r2SCAN run on MgZrO3 [#167] finished: unit cell volume (hexagonal axes, Z = 6) = 361.5 Å³, volume per atom = 12.05 Å³